First-principles data

At the vdW-DF2 level, PrPt2 in Fd-3m shows a unit cell volume of 528.7 Å³, a number of formula units Z of 8 and a volume per atom of 22.03 Å³.
According to PBE, Cu1 F4 Ni1 in Cmmm has a unit cell volume of 140.4 Å³ and a number of atoms in the cell of 12.